Computed values

We ran r2SCAN on NaCl-type sodium hydride (NaH) and found that its lattice vibrational entropy at 50 K is 2.4 J/(mol K), its lattice vibrational entropy at 100 K is 10.6 J/(mol K), its lattice vibrational entropy at 200 K is 25.2 J/(mol K), its lattice vibrational entropy at 298 K is 37.2 J/(mol K), its lattice vibrational entropy at 600 K is 64.6 J/(mol K) and its lattice vibrational entropy at 1000 K is 88.2 J/(mol K). As measured, it has a standard entropy of 40 J/(mol K) (cubic, 298 K).
We ran r2SCAN on Ni3Sb in which zinc replaces 3 of 6 antimony atoms and found that its volume change vs. the unreacted elements is -13.92 %, its formation energy relative to the pure elements is -0.0967 eV/atom and its E(compound) − E(competing phases) is 0.0305 eV/atom.
When FeCu3Si6N6 (space group P-31m) is calculated with PBEsol+DMFT, the γ_el is 36.08 mJ/(mol K²).
We ran PBEsol+DMFT on vanadium nitride (V6N) (space group P-31m, no. 162) and found that its γ_el is 31.766 mJ/(mol K²).
When titanium indium nitride (Ti2In2N) (space group R-3m, no. 166) is calculated with PBEsol+DMFT at 600 K with a fixed double counting, the share of the density of states projected onto magnetic ions at the poorer gap edge in dynamical mean-field theory (0 if there is no gap or a wide band sets it) is 0.00 % and the electronic heat capacity coefficient by DMFT is 8.35 mJ/(mol K²).
We ran r2SCAN on BaPtZn2Sn (space group I4mm) and found that its energy above the hull (EAH) is 91 meV/atom, its cohesion energy is 3.35 eV atom⁻¹, its Fermi-level density of states is 0.42 per eV per atom, its band value of the electronic specific heat coefficient is 4.95 mJ/(mol K²), its mass per unit volume is 8.32 g/cm³ and its formation energy with SOC is -0.550 eV atom⁻¹.
We ran r2SCAN on Hf3RhPd2Ga3 intermetallic (space group P-6, no. 174) and found that its energy above the hull (EAH) is 0.0 meV/atom, its cohesion energy is 5.40 eV atom⁻¹, its Fermi-level density of states is 0.22 per eV per atom, its band value of the electronic specific heat coefficient is 4.68 mJ/(mol K²), its mass per unit volume is 11.6 g/cm³ and its formation energy with SOC is -0.813 eV atom⁻¹.
When B2 cobalt monoaluminide (CoAl) is calculated with r2SCAN, the lattice vibrational entropy at 50 K is 0.8 J/(mol K), the lattice vibrational entropy at 100 K is 6.8 J/(mol K), the lattice vibrational entropy at 200 K is 25.0 J/(mol K), the lattice vibrational entropy at 298 K is 40.8 J/(mol K), the lattice vibrational entropy at 600 K is 72.8 J/(mol K) and the lattice vibrational entropy at 1000 K is 97.6 J/(mol K). As measured, CoAl (Pm-3m) has a standard entropy of 54.4 J/(mol K) (cubic, 298 K).
When strontium lanthanum arsenide (SrLa5As6) (space group C2/m, no. 12) is calculated with r2SCAN+rVV10, the energy above the hull (EAH) is 46 meV/atom, the cohesion energy is 5.15 eV atom⁻¹, the Fermi-level density of states is 0.57 per eV per atom, the band value of the electronic specific heat coefficient is 16.2 mJ/(mol K²) and the mass per unit volume is 5.74 g/cm³.
We ran harmonic phonons (r2SCAN+U, with PBEsol+U's Born charges) on nickel(II) bromate (Ni(BrO3)2) (space group P21, no. 4) and found that its upper limit over lower limit of the lowest-frequency gap in the r2SCAN+U phonon spectrum (set to 1 without a gap) is 1.18, its phonon zero-point energy E_ZP from r2SCAN with a Hubbard U correction is 66.2 meV/atom, its vibrational entropy at 298 K (r2SCAN+U) is 200.7 J/(mol K) and its r2SCAN+U harmonic constant-volume heat capacity at 298 K is 171.0 J/(mol K).
We ran PBEsol+DMFT on MgScTi4Co6 intermetallic (space group I4/mmm, no. 139) and found that its γ_el is 44.51 mJ/(mol K²).
When Ca4PtAu (space group P4/mmm) is calculated with r2SCAN, the energy above the hull (EAH) is 46 meV/atom, the cohesion energy is 3.60 eV atom⁻¹, the Fermi-level density of states is 0.41 per eV per atom, the band value of the electronic specific heat coefficient is 5.82 mJ/(mol K²), the mass per unit volume is 5.21 g/cm³ and the formation energy with SOC is -0.693 eV atom⁻¹.